When Ti2YSi2 (space group P-3m1) is calculated with DFT (PBEsol), the unit cell volume is 101.2 Å³ and the number of formula units Z is 1.

When SnCdCuAgSe2S2 (space group P1) is calculated with DFT (LDA), the volume of the conventional unit cell is 185.7 Å³ and the number of formula units Z is 1.

We ran MACE-MPA-0 (machine-learned potential) on Heusler InAg2La and found that its volume of the unit cell is 384.3 Å³ and its number of formula units Z is 4.

We ran MACE-MPA-0 (machine-learned potential) on C16 NiZr2 (space group I4/mcm) and found that its cell volume is 224.4 Å³ and its number of atoms in the cell is 12.

When ZnMgS2 (space group P-4m2) is calculated with DFT (r2SCAN), the unit-cell volume is 84.36 Å³ and the number of formula units Z is 1.

When MoMn3N4 (space group I-43m) is calculated with DFT (r2SCAN), the unit cell volume (Z = 8) is 606.7 Å³ and the volume per atom is 9.480 Å³.

When Bi2Ca2O5 (space group P-1) is calculated with DFT (r2SCAN), the unit-cell volume (54 atoms) is 896.4 Å³.

We ran MACE-MPA-0 (machine-learned potential) on C15 Ni2Ca (space group Fd-3m) and found that its unit cell volume is 371.1 Å³ and its number of atoms in the cell is 24.